DFT results

o-HfO₂ (Pca2₁), copper interstitial
functional: r2SCAN with HSE06 band edges
remark: further charges may be stable
trap depth E_c − E_t (+3/+2): 5.42 eV
trap level E_t − E_v (+2/+1): 1.96 eV
trap depth E_c − E_t (+2/+1): 4.12 eV
trap level E_t − E_v (+1/-1): 4.60 eV
trap depth E_c − E_t (+1/-1): 1.48 eV

LiPrO₂ (P2₁/c), iron dopant on a lithium site
functional: r2SCAN with HSE06 band edges
remark: further charges may be stable; 4f levels left out
trap depth E_c − E_t (+3/+2): 4.40 eV
trap level E_t − E_v (+2/+1): 2.17 eV
trap depth E_c − E_t (+2/+1): 2.79 eV
trap level E_t − E_v (+1/0): 3.31 eV
trap depth E_c − E_t (+1/0): 1.65 eV

ordered Hf₀.₅Zr₀.₅O₂ (P4̄m2), native zirconium interstitial
functional: r2SCAN with HSE06 band edges
remark: further charges may be stable
trap depth E_c − E_t (+4/+3): 2.59 eV
trap level E_t − E_v (+3/+2): 3.38 eV
trap depth E_c − E_t (+3/+2): 2.58 eV
trap level E_t − E_v (+2/+1): 4.24 eV
trap depth E_c − E_t (+2/+1): 1.71 eV